Calculated properties

* Fm-3m Pd(100) on I4/mcm Ba3SiO5(001): r²SCAN+rVV10 (remark: this method failed a lab check: work of separation) interfacial work of separation 1.17 J m-2
* PrScO₃(101) (Pnma) on a CdS(100) (F-43m) substrate, coincidence cell 2: r²SCAN+rVV10 interfacial work of separation 1.22 J m-2, shortest film–substrate distance 2.14 Å, interface dipole potential step ΔV -0.869 eV
* Na₂PtO₂(001) (Immm) on a SnS₂(0001) (P-3m1) substrate: r²SCAN+rVV10 interfacial work of separation 0.613 J m-2, shortest film–substrate distance 2.85 Å, interface dipole potential step ΔV -2.34 eV
* HoHg(100) (Pm-3m) on a WO₃(001) (P4/nmm) substrate: r²SCAN+rVV10 (remark: this method failed a lab check: work of separation) interfacial work of separation 4.25 J m-2
* Cmc21 ZrGeTe4(010) on Fd-3m Si(110), fit 4: r²SCAN+rVV10 interfacial work of separation 0.563 J m-2, shortest film–substrate distance 2.52 Å, interface dipole potential step ΔV -0.401 eV
* Gd₃NbO₇(100) (Cmcm) on a Zn₂V₂O₇(021) (C2/m) substrate: r²SCAN+rVV10 interfacial work of separation 1.39 J m-2, shortest film–substrate distance 1.77 Å
* Y₂BiO₂(001) (I4/mmm) on an InGaP₂(100) (P-4m2) [zincblende (110)] substrate, coincidence cell 2: r²SCAN+rVV10 (remark: this method failed a lab check: work of separation) interfacial work of separation 1.94 J m-2
* baddeleyite-type ZrO₂(111) with a RuAl(110) overlayer: r²SCAN+rVV10 (remark: this method failed a lab check: a work of adhesion's change between two substrates) interfacial work of separation 1.54 J m-2, work of adhesion (capped at twice the metal surface energy) 1.54 J m-2, Young contact angle θY 115 deg